Q: What does r2SCAN+U give for the (221) facet of CrO [Cccm] (terminated by a half layer of Cr over O, from the bulk band edges)?
A: The surface electron affinity is 2.78 eV.

Task: estimate the HSE06 result for the (100) facet of PdH$_{2}$S$_{4}$O$_{14}$ [P2$_{1}$/c] (terminated by H over O, from the bulk band edges).
Answer: surface electron affinity 5.05 eV

Q: What does HSE06 give for the (010) facet of Ca$_{5}$Se$_{4}$S [Immm] (terminated by Ca$_{5}$Se$_{4}$S over Ca$_{5}$Se$_{4}$S, from the bulk band edges)?
A: The surface electron affinity is 2.19 eV.

Task: estimate the r²SCAN result for the (01$\bar{1}$5) facet of SmCuO$_{2}$ [R$\bar{3}$m] (terminated by a half layer of Cu over SmO$_{2}$, from the bulk band edges) (remark: 4f levels left out).
Answer: surface electron affinity 1.68 eV

Task: estimate the PBEsol+D3(BJ) result for the (100) facet of Cd$_{4}$ZnSTe$_{4}$ [Imm2] (8.9 Å thick) (remark: doubtful: the cells may differ in a second way, such as a distortion that only some of them made, so their differences needn't come from the stated change).
Answer: surface electron affinity 3.97 eV

Q: What does HSE06 give for the (10$\bar{1}$0) facet of BaIn$_{2}$P$_{2}$ [P6$_{3}$/mmc] (terminated by In (out of InP) over P (out of InP) and Ba, from the bulk band edges)?
A: The surface electron affinity is 1.88 eV.

Q: What does rVV10 give for a two-dimensional structure of SnTeS$_{4}$ [P2/m] (2-layer-thick film)?
A: The surface electron affinity is 5.53 eV.

Task: estimate the r²SCAN result for the (001) facet of perovskite YScO$_{3}$ (5.4 Å thick).
Answer: surface electron affinity 2.18 eV

Task: estimate the r2SCAN+rVV10 result for a two-dimensional structure of Pt$_{2}$Se$_{3}$Te [P2/m] (layer number N = 1).
Answer: surface electron affinity 4.82 eV

Task: estimate the r²SCAN result for the (101) facet of CuRuF$_{7}$ [Imma] (terminated by F over Cu, from the bulk band edges).
Answer: surface electron affinity 7.75 eV

Task: estimate the r²SCAN result for the (010) surface of Ca3TeO6 [P21/c] (ending in O over O and CaO, from the bulk band edges).
Answer: surface electron affinity 2.36 eV

Q: What does HSE06 give for the (11-20) surface of Cs4HgP2 [R-3m] (15.3 Å film)?
A: The surface electron affinity is 1.59 eV.

Q: What does HSE06 give for the (100) facet of Ge$_{2}$TeSe [Pmc2$_{1}$] (terminated by GeSe over GeTe, from the bulk band edges)?
A: The surface electron affinity is 4.28 eV.

Task: estimate the HSE06 result for the (100) facet of alpha-Sr$_{2}$V$_{2}$O$_{7}$ (terminated by 2 O over O, from the bulk band edges).
Answer: surface electron affinity 3.54 eV

Task: estimate the GAM result for the (010) facet of Pb$_{6}$Se$_{5}$Te [C2/m] (13.1 Å thick).
Answer: surface electron affinity 3.51 eV

Q: What does r²SCAN give for the (100) facet of SrVHTeO$_{6}$ [P2$_{1}$/c] (terminated by SrHO over O, from the bulk band edges)?
A: The surface electron affinity is 2.83 eV.

Task: estimate the r2SCAN+U result for the (001) surface of Sr2MnWO6 [P21/c] (ending in O over 2 Sr, from the bulk band edges).
Answer: surface electron affinity 0.93 eV

Task: estimate the HSE06 result for the (001) facet of K$_{2}$NaCo(CN)$_{6}$ [P2$_{1}$/c] (terminated by N over K and C, from the bulk band edges).
Answer: surface electron affinity 1.31 eV

Task: estimate the r2SCAN+U result for the huntite-type TbFe3(BO3)4 (11-23) surface (outermost layer O (out of BO), subsurface half a plane of B, Tb, O (out of 3 O), O, O, half a plane of Fe, BO, 2 O, half a plane of O and Fe, from the bulk band edges) (remark: 4f levels left out).
Answer: surface electron affinity 4.39 eV

Q: What does HSE06 give for the (100) surface of K2CuCl4·2H2O [P42/mnm] (ending in 2 Cl over 2 H, from the bulk band edges)?
A: The surface electron affinity is 5.30 eV.

Q: What does HSE06 give for the (100) facet of Ca$_{2}$Ge$_{3}$O$_{8}$ [C2/m] (terminated by Ca over 4 O, from the bulk band edges)?
A: The surface electron affinity is -0.89 eV.

Q: What does HSE06 give for the (101) facet of HfZrO$_{4}$ [P$\bar{4}$m2] (terminated by O over O and HfZr, from the bulk band edges)?
A: The surface electron affinity is 2.25 eV.

Task: estimate the HSE06 result for the (10$\bar{1}$) facet of Y$_{2}$GeO$_{5}$ [C2/c] (terminated by O over O and Y, from the bulk band edges).
Answer: surface electron affinity 2.24 eV

Task: estimate the HSE06 result for the (110) surface of In2SnSe [I-42d] (4.5 Å film).
Answer: surface electron affinity 3.49 eV